First-principles data

C15 Al$_2$Ca by AM05 → cell volume 499.2 Å³, number of atoms in the cell 24, volume per atom 20.80 Å³